- InGa2Al3PN5 (Cm, monoclinic): GGA-PBEsol unit cell volume 311.7 Å³, number of formula units Z 2, volume per atom 12.99 Å³
- Sc2GeSiO7 (Cm, monoclinic): rigid-ion Morse (force field) conventional cell volume 266.9 Å³, number of atoms in the cell 22
- MgCdZn2TeSe3 (Cm): PET-OMAD-S (machine-learned potential) volume of the conventional unit cell 417.5 Å³, number of atoms in the cell 16, volume per atom 26.09 Å³
- Sc2S3 (C2/m, monoclinic): r2SCAN+D3(BJ) cell volume 419.7 Å³, number of atoms in the cell 20
- Ba2TaSnO6 (P4/mmm, tetragonal): GGA-PBEsol unit cell volume (Z = 1) 145.1 Å³
- AlSbO3 (P-31m, trigonal): r2SCAN+rVV10 unit-cell volume 176.5 Å³, number of atoms in the cell 10, volume per atom 17.65 Å³
- Sc2GaB2 (P-6m2, hexagonal): r²SCAN volume of the conventional unit cell (5 atoms) 70.15 Å³
- AgTiPt6 (P4/mmm): PET-MAD-S 1.6 (machine-learned potential) conventional cell volume (Z = 1) 122.8 Å³
- C5H4Br2OS2 (C2/c): r2SCAN+D3(BJ)-ATM cell volume 839.8 Å³, number of formula units Z 4, volume per atom 15.00 Å³
- GeAs2O7 (Pa-3, cubic): r²SCAN unit cell volume (Z = 4) 523.2 Å³
- Ni2ZnAl2 (P4/mbm): r²SCAN cell volume 127.2 Å³, number of formula units Z 2
- PbCd2ZnSe4 (Cm, monoclinic): PET-MAD-S 1.6 (machine-learned potential) volume of the unit cell (16 atoms) 461.0 Å³
- Li4YbAs2 (R-3m): GGA-PBEsol conventional cell volume (hexagonal axes) 356.8 Å³, number of formula units Z 3, volume per atom 16.99 Å³
- Y3MnAl3Si2 (P-62m, hexagonal): GGA-PBEsol conventional cell volume 168.2 Å³, number of atoms in the cell 9
- TiP3N6 (C2/c, monoclinic): r2SCAN+rVV10 unit cell volume (Z = 4) 448.8 Å³, volume per atom 11.22 Å³
- YGaF6 (Fm-3m, cubic): GGA-PBEsol volume of the unit cell 532.8 Å³, number of formula units Z 4
- Na3PaS4 (P2/c): r²SCAN volume of the unit cell 369.4 Å³, number of atoms in the cell 16
- ScPdSb (P63mc, hexagonal): r²SCAN unit cell volume 122.5 Å³, number of atoms in the cell 6, volume per atom 20.42 Å³
- Ca2Pd4InSi3 (P-4m2, tetragonal): r²SCAN unit-cell volume (10 atoms) 185.3 Å³
- SnSiO3 (Cmcm, orthorhombic): r2SCAN+D3(BJ) unit cell volume 230.2 Å³, number of atoms in the cell 20
- Mo2N (I41/amd): GGA-PBE conventional cell volume 144.9 Å³, number of formula units Z 4
- SrPt2O6 (P-31m, trigonal): r²SCAN unit-cell volume (9 atoms) 127.5 Å³
- cotunnite-type BaH2: r2SCAN+rVV10 unit-cell volume (Z = 4) 217.8 Å³
- CdWN2 (P63mc, hexagonal): r2SCAN+SOC unit-cell volume 95.86 Å³, number of atoms in the cell 8
- MgScPt4Ga2 (Amm2, orthorhombic): r²SCAN cell volume V (Z = 2) 261.3 Å³
- SrPt2Au3 (P6/mmm, hexagonal): r²SCAN volume of the unit cell 121.4 Å³, number of atoms in the cell 6, volume per atom 20.23 Å³
- In3GaP3As (Ima2, orthorhombic): GGA-PBE unit cell volume 822.4 Å³, number of formula units Z 4, volume per atom 25.70 Å³
- MgZn6S6Se (R3m): PET-OMat-S (machine-learned potential) unit cell volume (hexagonal axes) 885.0 Å³, number of formula units Z 3, volume per atom 21.07 Å³
- Zr3InN (Cmcm, orthorhombic): r2SCAN+rVV10 cell volume 367.4 Å³, number of formula units Z 4
- Ba7Ru8O32 (P-4, tetragonal): r²SCAN cell volume V (Z = 1) 800.4 Å³, volume per atom 17.03 Å³
- EuCd2As2 (P-3m1, trigonal): r2SCAN+rVV10 volume of the unit cell 123.1 Å³, number of atoms in the cell 5, volume per atom 24.62 Å³
- Pt4InGa (P-6m2): MACE-MPA-0 (machine-learned potential) unit-cell volume 97.66 Å³, number of formula units Z 1